With r2SCAN meta-GGA, we obtain for B2 LuMg [Pm-3m, cubic] a unit cell volume of 51.38 Å³ and a number of formula units Z of 1.